With DFT (PBEsol), we obtain for RbGa2F7 (space group Cmmm, No. 65) a unit-cell volume (Z = 2) of 254.0 Å³.
With AM05, we obtain for NiIn2 (space group I4/mcm) a cell volume (12 atoms) of 214.7 Å³ and a volume per atom of 17.89 Å³.
Calculations on Na3MnTlIn (space group C2221) with DFT (PBE) yield a unit cell volume of 1338 Å³, a number of atoms in the cell of 48 and a volume per atom of 27.87 Å³.
Calculations on ordered Zn0.8Hg0.2O (space group I4/m, No. 87) with LAK yield a cell volume V of 224.6 Å³, a number of atoms in the cell of 20 and a volume per atom of 11.23 Å³.
With WC, we obtain for Fe3Co (space group Imm2, No. 44) (remark: doubtful) a volume of the unit cell of 79.23 Å³, a number of formula units Z of 2 and a volume per atom of 9.904 Å³.
Calculations on PoCl6F2 (space group P-1, No. 2) with r2SCAN+rVV10 yield a volume of the conventional unit cell (Z = 1) of 218.0 Å³ and a volume per atom of 24.22 Å³.
With r2SCAN+rVV10, we obtain for Pb3Mg4TiO12 (space group R3, No. 146) a volume of the unit cell (hexagonal axes, Z = 3) of 694.8 Å³.
With DFT (LDA), we obtain for NaYBi6 (space group P4/mmm, No. 123) a unit-cell volume of 228.0 Å³ and a number of atoms in the cell of 8.